Compound	Space group	Functional	Result
Mg2 N1 Rh6	Fm-3m	r2SCAN meta-GGA	elastic constant (C11) 303 GPa; elastic constant (C12) 164 GPa; elastic constant (C44) 116 GPa
Mo1 Nb4 Zr1	C2/m	r2SCAN meta-GGA	elastic constant (C44) 14.1 GPa; elastic constant (C55) 35.6 GPa; elastic constant (C66) 67.6 GPa; elastic constant (C15) -6.8 GPa; elastic constant (C25) -25.3 GPa; elastic constant (C35) 19.1 GPa
Sc6GeSe5	C2/m	r2SCAN meta-GGA	elastic constant (C46) 20.0 GPa
Ir2 Ni3 Rh3	C2/m	r2SCAN meta-GGA	elastic constant (C11) 485 GPa; elastic constant (C12) 125 GPa; elastic constant (C13) 199 GPa; elastic constant (C22) 469 GPa; elastic constant (C23) 192 GPa; elastic constant (C33) 397 GPa
CuSiO3·H2O	R-3	r2SCAN meta-GGA	elastic constant (C11) 159 GPa; elastic constant (C12) 74.5 GPa; elastic constant (C13) 63.2 GPa; elastic constant (C33) 175 GPa; elastic constant (C44) 43.7 GPa; elastic constant (C14) 11.4 GPa
A-site-ordered perovskite LuCu3Fe4O12	-	r2SCAN+U	elastic constant (C11) 342 GPa; elastic constant (C12) 148 GPa; elastic constant (C44) 103 GPa
ordered Ti5Ge1.5Si1.5	P-62m	r2SCAN meta-GGA	elastic constant (C11) 287 GPa; elastic constant (C12) 116 GPa; elastic constant (C13) 53.1 GPa; elastic constant (C33) 279 GPa; elastic constant (C44) 93.9 GPa
LaCuAsF	P4/nmm	r2SCAN meta-GGA	elastic constant (C11) 194 GPa; elastic constant (C12) 52.2 GPa; elastic constant (C13) 76.9 GPa; elastic constant (C33) 133 GPa; elastic constant (C44) 60.9 GPa; elastic constant (C66) 49.7 GPa
Ce1 Pd1 Sn1	P-62m	r2SCAN meta-GGA	elastic constant (C11) 138 GPa; elastic constant (C12) 52.1 GPa; elastic constant (C13) 69.9 GPa; elastic constant (C33) 141 GPa; elastic constant (C44) 47.9 GPa
B4 Ta3 W1	Amm2	r2SCAN meta-GGA	elastic constant (C44) 254 GPa; elastic constant (C55) 212 GPa; elastic constant (C66) 277 GPa
O7 Rh1 Sb1 Y2	Imma	r2SCAN meta-GGA	elastic constant (C11) 328 GPa; elastic constant (C12) 118 GPa; elastic constant (C13) 113 GPa; elastic constant (C22) 364 GPa; elastic constant (C23) 140 GPa; elastic constant (C33) 331 GPa
Eu1 N3 O9	P21/c	r2SCAN+rVV10	elastic constant (C11) 41.6 GPa; elastic constant (C12) 16.1 GPa; elastic constant (C13) 11.7 GPa; elastic constant (C22) 77.7 GPa; elastic constant (C23) 7.3 GPa; elastic constant (C33) 38.6 GPa
In1 O1 Y3	P1	r2SCAN+rVV10	elastic constant (C24) 15.8 GPa; elastic constant (C25) 1.8 GPa; elastic constant (C26) 0.2 GPa; elastic constant (C34) 7.0 GPa; elastic constant (C35) 0.6 GPa; elastic constant (C36) 8.6 GPa
Au1 Rh1 Sn2	P-3m1	r2SCAN meta-GGA	elastic constant (C11) 153 GPa; elastic constant (C12) 109 GPa; elastic constant (C13) 77.8 GPa; elastic constant (C33) 241 GPa; elastic constant (C44) 50.6 GPa; elastic constant (C14) 6.5 GPa
Ni1 Rh1 Si4	R-3m	r2SCAN meta-GGA	elastic constant (C11) 246 GPa; elastic constant (C12) 132 GPa; elastic constant (C13) 129 GPa; elastic constant (C33) 274 GPa; elastic constant (C44) 51.2 GPa; elastic constant (C14) -25.4 GPa
Fe4 Sc1 Ti1	F-43m	r2SCAN meta-GGA	elastic constant (C11) 223 GPa; elastic constant (C12) 87.3 GPa; elastic constant (C44) 93.1 GPa
Bi1 In2 Y5	I4/mcm	r2SCAN meta-GGA	elastic constant (C11) 107 GPa; elastic constant (C12) 24.1 GPa; elastic constant (C13) 50.0 GPa; elastic constant (C33) 64.0 GPa; elastic constant (C44) 44.7 GPa; elastic constant (C66) 27.2 GPa
ordered Mg0.125Zn0.875Se	F-43m	r2SCAN meta-GGA	elastic constant (C11) 85.6 GPa; elastic constant (C12) 51.4 GPa; elastic constant (C44) 38.2 GPa
F9 Ga1 Sc2	P-3m1	r2SCAN meta-GGA	elastic constant (C11) 170 GPa; elastic constant (C12) 58.6 GPa; elastic constant (C13) 91.4 GPa; elastic constant (C33) 138 GPa; elastic constant (C44) 88.9 GPa; elastic constant (C14) -46.5 GPa
Cr1 Mo2 Se4 Te2	Pc	r2SCAN+rVV10	elastic constant (C46) -2.0 GPa
B1 Nb1 V2	Cmcm	r2SCAN meta-GGA	elastic constant (C44) 105 GPa; elastic constant (C55) 143 GPa; elastic constant (C66) 109 GPa
Ga1 Ta2 Zr1	Cmcm	r2SCAN meta-GGA	elastic constant (C44) 65.7 GPa; elastic constant (C55) 92.3 GPa; elastic constant (C66) 53.0 GPa
Bi5 La8 Sn1	I-4	r2SCAN+rVV10	elastic constant (C16) -0.2 GPa
Ag2 Be1 S4 Sn1	I-4	r2SCAN meta-GGA	elastic constant (C11) 88.0 GPa; elastic constant (C12) 58.4 GPa; elastic constant (C13) 57.3 GPa; elastic constant (C33) 77.7 GPa; elastic constant (C44) 23.0 GPa; elastic constant (C66) 32.8 GPa